compound & symmetry & method & result \\
\hline
Cu$_4$Ga$_3$ & R$\bar{3}$ & DFT (r2SCAN) & states at the Fermi level 0.26 per eV per atom \\
Pd6PtBi2 & C2/m & DFT (r2SCAN) & plasma frequency 3.80 eV; rms Fermi velocity 4.07 ×10⁵ m/s; resistivity times mean free path 15.7 ×10⁻¹⁶ Ω m²; lowest plasma frequency 3.32 eV; highest plasma frequency 4.15 eV; resistivity times mean free path along best axis 13.9 ×10⁻¹⁶ Ω m² \\
NiAlCr$_4$S$_8$ & F$\bar{4}$3m & DFT (r2SCAN) & band centre from the valence band top (filled shells, S 3p) -3.78 eV \\
AuZn$_{12}$Ga$_6$ & R$\bar{3}$ & DFT (r2SCAN) & electrons per atom (filled shells, Ga 4p) 3.0; band centre from the Fermi level (filled shells, Ga 4p) -3.63 eV \\